Simulation summary

| formula | symmetry | system | method | remark | result |
|---|---|---|---|---|---|
| Pb$_3$Sn$_3$S$_4$Se$_2$ | P3m1 | +2% strain along the [0001] axis, no transverse cell relaxation | r2SCAN meta-GGA | - | lowest zone-centre optic mode frequency (negative when imaginary) 20.88 cm-1 |
| CaFI on Mo0.25W0.75Te2 | - | - | HSE06 with r2SCAN's spin-orbit shift | - | calculated energy gap of the bottom layer 1.22 eV; calculated energy gap of the top layer 5.25 eV |
| La2FeRuAs2O2 | P-4m2, No. 115 | - | r2SCAN meta-GGA | - | average Bader volume of La 19.5 Å3; average Bader volume of Fe 12.8 Å3; average Bader volume of Ru 19.1 Å3; average Bader volume of As 23.6 Å3; average Bader volume of O 13.3 Å3 |
| SnSiF$_6$ | C2/c | - | r2SCAN+rVV10 | - | shear modulus G 24 GPa; Young's modulus of elasticity 59 GPa |
| SiC$_{0.435}$N$_{0.739}$ glass (density 2.993 g/cm³) | - | - | r2SCAN+rVV10 | a learned potential made the glass | minimum thermal conductivity at 300 K (Cahill-Pohl model) 1.6 W/(m·K); high-temperature limit of the Cahill-Pohl minimum thermal conductivity 2.6 W/(m·K); longitudinal speed of sound 10.5 km s⁻¹; v$_T$ 6.41 km s⁻¹ |
| Cs$_2$CoMnS$_4$ | Fddd | - | r2SCAN+rVV10 | - | average Bader volume of Cs 37.1 Å3; average Bader volume of Co 11.7 Å3; average Bader volume of Mn 11.4 Å3; average Bader volume of S 32.1 Å3 |
| lanthanum yttriate (LaYO$_3$) | P3m1 | -0.75% (0001) biaxial strain | GGA-PBEsol | - | calculated E$_g$ 4.03 eV |
| Gd$_3$Ir (001) surface | Pnma | terminated by Ir over Gd | r2SCAN meta-GGA | - | outward shift δz of outer Ir atoms with respect to mid-slab -1.07 Å |
| TeSe$_2$ | P2$_1$ | conduction electrons | HSE06 with spin–orbit coupling | - | 300 K Seebeck coefficient when doped to 1e+18 carriers per cubic centimeter -495 μV/K; 300 K Seebeck coefficient when doped to 1e+19 carriers per cubic centimeter -304 μV/K; 300 K Seebeck coefficient when doped to 1e+20 carriers per cubic centimeter -144 μV/K; 300 K Seebeck coefficient when doped to 1e+21 carriers per cubic centimeter -47 μV/K |
| CsNi(CO$_3$)$_2$ | C2/c | - | r2SCAN+U | - | V/N 13.6 Å3/atom |
| RbLaMo$_2$O$_8$ | P4/nnc | - | r2SCAN meta-GGA | - | electronic dielectric constant 3.46; ionic part of the relative permittivity 6.47; refractive index (RI) 1.86; optical birefringence 0.010; reflectance in the transparent region below the gap 0.091; electronic polarisability 21.2 Å³ per formula unit |
| YAgSe2 | R-3m | - | GGA-PBEsol | - | calculated minimum vertical band gap 1.821 eV |
| MnScInSe$_3$ | Cmcm | - | r2SCAN+rVV10 | - | net spin moment 0.00 μB per atom |
| GeTeSe glass (atomic ratio Ge:Te:Se = 11:8:81) | - | - | r2SCAN with HSE06's shift | a learned potential made the glass | n (λ = 1550 nm) 2.752 |
| gallium arsenide/AlAsSb (Sb content 12.5%) heterojunction on AlAs$_{0.875}$Sb$_{0.125}$(001) | - | - | HSE06 with spin–orbit coupling | - | conduction band offset ΔE$_c$ (positive if lower in the first layer) 0.229 eV; valence band offset ΔE$_v$ (positive if lower in the second layer) 0.404 eV; calculated energy gap of the first layer 1.112 eV; calculated energy gap of the second layer 1.745 eV |
| Sc$_5$HfN$_6$ | C2/m | - | r2SCAN meta-GGA | - | bulk elastic modulus 225 GPa |